Computed values

When rhombohedral Na3GdCl6 [R-3, #148] is calculated with r2SCAN+rVV10, the unit cell volume (hexagonal axes) is 787.2 Å³, the number of atoms in the cell is 30 and the volume per atom is 26.24 Å³.